compound & symmetry & theory & remark & result \\
\hline
Cu$_{5}$Ni$_{4}$ & I4/mmm & DFT-HSE06 & doubtful & volume of the unit cell (Z = 2) 212.6 Å³; volume per atom 11.81 Å³ \\
Hg$_{4}$SSe$_{3}$ & R$\bar{3}$m & rev-vdW-DF2 & - & volume of the unit cell (hexagonal axes) 566.0 Å³; number of formula units Z 3 \\
Nd$_{4}$O$_{9}$Sr$_{3}$ & Cc & r2SCAN+rVV10 & - & volume of the unit cell (Z = 4) 978.6 Å³; volume per atom 15.29 Å³ \\
SnTa & P6$_{3}$/mmc & rev-vdW-DF2 & - & volume of the unit cell 111.4 Å³; number of formula units Z 2 \\
Bi$_{2}$SnZn & Pmmn & DFT-r2SCAN & - & volume of the unit cell (Z = 2) 220.0 Å³ \\
AlInN$_{6}$Sc$_{3}$Y & Pmm2 & DFT-PBEsol & - & volume of the unit cell 139.2 Å³; number of atoms in the cell 12 \\
HoY2N3 & P-3m1 & DFT-r2SCAN & - & volume of the unit cell 87.24 Å³; number of atoms in the cell 6 \\
MnO$_{4}$Ra$_{2}$ & Imm2 & r2SCAN+rVV10 & - & volume of the unit cell (14 atoms) 217.6 Å³; volume per atom 15.54 Å³ \\
Br$_{2}$Cl$_{2}$CuTl$_{2}$ & I4/mmm & DFT-PBEsol & - & volume of the unit cell (Z = 2) 364.2 Å³ \\
GaGe$_{3}$Ni$_{4}$ & Cm & DFT-r2SCAN & - & volume of the unit cell (Z = 2) 211.2 Å³; volume per atom 13.20 Å³ \\
LaO$_{5}$ScSr$_{2}$ & P1 & DFT-r2SCAN & - & volume of the unit cell 278.3 Å³; number of formula units Z 2 \\
In4AlP4As & Cm & PET-OMat-S+D3(BJ) (machine-learned potential) & - & volume of the unit cell (20 atoms) 497.4 Å³ \\